DFT results

Task: estimate the r²SCAN+rVV10 result for Al-Ba-B-O-N glass (cation ratio Al:Ba:B = 42:34:24, N/(N+O) = 0.11) (remark: a learned potential made the glass).
Answer: mean bond distance 2.276 Å and formation energy E_f -2.885 eV atom⁻¹